First-principles data

HISS run on Ni2AgCu5 (space group Pmm2), -3% uniaxial strain along [100], other dimensions held finished: theoretical bandgap = 0.00 eV